gamma-titanium aluminide in P4/mmm, +3% isotropic strain within the (001) plane by r²SCAN (remark: doubtful) → energy relative to the unstrained cell 15.50 meV/atom
zinc-blende gallium arsenide in F-43m, +0.75% shear deformation between [110] and [001] by PET-MAD-S 1.6 (machine-learned potential) → energy relative to the unstrained cell 0.190 meV/atom, shear stress 0.370 GPa
Zn3STe2 in Cm, under biaxial strain of +3% in the (010) plane, other dimensions fixed by PET-OMat-S (machine-learned potential) → energy relative to the unstrained cell 15.82 meV/atom, mean in-plane stress, positive in tension 3.018 GPa
bct indium, uniaxial strain ∥ [100]: +1% by PET-OMAD-S (machine-learned potential) (remark: doubtful) → energy relative to the unstrained cell -0.014 meV/atom, uniaxial stress, positive in tension 0.084 GPa